Formula	Space group	Case	Method	Remark	Result
cubic Ti2VFe	Fm-3m	-	GGA-PBEsol	-	computed electronic band gap 0.00 eV
orthorhombic K2SiN2	Ibam	-	r²SCAN	-	modulus of rigidity 21 GPa; elastic modulus (E) 56 GPa
monoclinic Sr2MgTeO6	C2/m	O vacancy, 8j site at (0.02, 0.26, 0.28), most favorable growth conditions for the defect	r²SCAN with HSE06 band edges	further charges may be stable	defect formation energy at the valence band maximum (q = +2) -2.84 eV; defect formation energy at the valence band maximum (q = +1) -0.81 eV; defect formation energy at the valence band maximum (q = 0) 1.46 eV
RuP4	C2221	on the lattice of FeP4	HSE	-	me* 0.33 mₑ